Pt2ZrGa (Fm-3m) | DFT (r2SCAN) | R(450 nm): 35 % | R(550 nm): 39 % | R(633 nm): 42 % | R(650 nm): 44 %
Hf3Zr3FeSn2 (P-62m) | r2SCAN + spin-orbit coupling | magnetocrystalline anisotropy constant: 0.51 MJ/m³ | magnetic anisotropy energy (MAE): 0.61 meV per magnetic atom
V3RhAu (I4mm) | DFT (r2SCAN) | 3d-projected electron count per V site in the occupied bands: 3.9 | centroid of the occupied V 3d PDOS (EF = 0): -1.82 eV | 4d-projected electron count per Rh site in the occupied bands: 8.3 | centroid of the occupied Rh 4d PDOS (EF = 0): -3.00 eV | 5d-projected electron count per Au site in the occupied bands: 9.6 | centroid of the occupied Au 5d PDOS (EF = 0): -5.05 eV
La2CdIn5 (P4/mmm) | r2SCAN+rVV10 | magnetization M: 0.00 μ_B/atom
LiPd2Ni9 (P-3m1), on the lattice of LiPd2Cu9 | DFT (r2SCAN) | magnetization M: 0.60 μ_B/atom
In2Al3P5 (R3m), +1.5% biaxial strain in the (10-10) plane | DFT-PBEsol | atomic volume: 22.8 Å³/atom
AgZnVO4 (I-4), Nd on Ag's site | hybrid DFT (HSE06) (remark: further charges may be stable; 4f levels left out) | (2+/0) CTL above the VBM: 2.18 eV | (2+/0) CTL below the CBM: 1.58 eV
CoNi2Pd (R-3m) | rev-vdW-DF2 | magnetization M: 0.83 μ_B/atom
Al2O3 (Pbcn) | r2SCAN+D4 | average electronic part of the relative permittivity: 3.177 | polarization-averaged long-wavelength refractive index: 1.782 [expt.: Al2O3 (phase not stated): electronic permittivity = 3.1 (from n squared); Al2O3 (ruby, R-3c): refractive index = 1.77 (ruby)]
SrTiSiO5 (C2/c) | DFT (r2SCAN) | E_hull: 4 meV/atom | cohesive energy: 6.47 eV atom⁻¹ | mass density: 4.15 g/cm3
CaNi2AsP (I4mm) | DFT (r2SCAN) | L* (CIELAB colour): 74 | a* (CIELAB colour): -5 | b* coordinate in CIELAB colour space: 2 | chroma C*: 6
tetragonal BaTiO3 (P4mm), Ru on Ba's site, in the growth that favours it most | r2SCAN with HSE06 band edges (remark: further charges may be stable; By its imaginary polar vibration the perfect crystal would distort at 0 K, and these numbers are for the undistorted form) | formation energy (EF = Eg/2): 1.96 eV
ScTiNi2 (P4/mmm), (1 1 0)-oriented surface, 4.3 Å film | DFT (r2SCAN) | electron work function: 3.58 eV
Hf3Zn3Al (Imm2) | DFT (r2SCAN) | Hf 5d PDOS at EF (states/eV/Hf atom): 1.06 | Zn 3d PDOS at EF (states/eV/Zn atom): 0.023 | Al 3p PDOS at EF (states/eV/Al atom): 0.14
In4AlAs4Sb (R3m) | vdW-DF3-opt1 | formation energy from the elements: -0.19 eV atom⁻¹
ZrIrSi (P21/m) | DFT (r2SCAN) | formation energy from the elements: -1.16 eV atom⁻¹
ZrNi2Sn (P63/mmc) | MACE-MPA-0 (machine-learned potential) | lowest optical-branch frequency at the BZ center (negative for an imaginary mode): 94.25 1/cm
Nb2Au (I4/mcm) | SevenNet-l3i5 (machine-learned potential) | lowest optical-branch frequency at the BZ center (negative for an imaginary mode): -77.99 1/cm
Ti2TaMo (Immm) | DFT (r2SCAN) (remark: metallic, and in good metals electrons carry most of the heat) | ratio of bulk to shear moduli (K/G): 2.46 | P-wave velocity VP: 5.26 km s⁻¹ | transverse sound velocity: 2.70 km s⁻¹ | average elastic wave velocity vm: 3.03 km s⁻¹ | θD: 352 K | minimum lattice thermal conductivity κ_min: 0.91 W m⁻¹ K⁻¹
Ge2ON2 (Cmc21) | DFT (r2SCAN) | static relative permittivity: 7.1
CaAgAl (Imma) | DFT (r2SCAN) | density of states at the Fermi level: 0.42 per eV per atom
Ta3Ga4 (Immm) | DFT-PBEsol | electronic DOS in a window of about ±0.4 eV centered on the Fermi energy: 0.469 states/eV per atom | highest Γ-point phonon frequency of the simulation cell: 276.7 1/cm
Ca2Ge7O16 (P-4b2), Cl_O defect, site 8i at 0.07 0.86 0.34 | r2SCAN with HSE06 band edges | (1+/1-) CTL above the VBM: 4.13 eV
Ba2GaSb2 (C2/m) | r2SCAN+rVV10 | real permittivity ε′ at 633 nm: 11 | Im(ε) at 633 nm: 9.1
Ba2YIrO6 (Fm-3m) | DFT (r2SCAN) | average on-site plus induced spin moment μs per Ir: 1.98 μ_B
MnHf(SO4)3 (R3c) | r2SCAN+U | largest magnetic moment from the spin density integrated over an atomic sphere: 4.28 μ_B | mean spin-splitting energy over the uppermost 1 eV of the occupied bands: 0.001 eV | average spin splitting within 1 eV above the conduction band minimum: 0.003 eV | altermagnetic stabilisation energy, min E_other − min EAM: 1.0 meV per magnetic atom
Ag2CdSiSe3S (Cm), n-type conduction | HSE06 + spin-orbit coupling | Seebeck coefficient α for a doping density of 1e+18/cm³ at room temperature: -266 uV/K | Seebeck coefficient α for a doping density of 1e+19/cm³ at room temperature: -102 uV/K | Seebeck coefficient α for a doping density of 1e+20/cm³ at room temperature: -27 uV/K
Ba3Lu4O9 (R3), n-type conduction | HSE06 + spin-orbit coupling | Seebeck coefficient α for a doping density of 1e+18/cm³ at room temperature: -402 uV/K | Seebeck coefficient α for a doping density of 1e+19/cm³ at room temperature: -211 uV/K | Seebeck coefficient α for a doping density of 1e+20/cm³ at room temperature: -70 uV/K | Seebeck coefficient α for a doping density of 1e+21/cm³ at room temperature: -58 uV/K
Tl6ICl5 (C2/m) | hybrid DFT (HSE06) | theoretical bandgap: 2.78 eV
PrHo3S6 (P21/m) | DFT (r2SCAN) | electron Fröhlich coupling constant: 1.54 | binding energy of the electron polaron: 59 meV | polaron mass for electrons: 0.95 m_e | Frohlich coupling strength for holes: 1.63 | h⁺ polaron binding energy: 62 meV | h⁺ polaron eff. mass: 1.0 m_e
Rb2MgFeH6 (P-3m1) | DFT (r2SCAN) | rms vibrational amplitude of rubidium in the c direction at 298 K: 0.167 angstrom | rms displacement of Rb perpendicular to c at 298 K: 0.139 angstrom | rms vibrational amplitude of magnesium in the c direction at 298 K: 0.094 angstrom | rms displacement of Mg perpendicular to c at 298 K: 0.126 angstrom | rms vibrational amplitude of iron in the c direction at 298 K: 0.090 angstrom | rms displacement of Fe perpendicular to c at 298 K: 0.114 angstrom
HgAs2 (Pna21) | DFT-PBEsol | atomic volume: 27.0 Å³/atom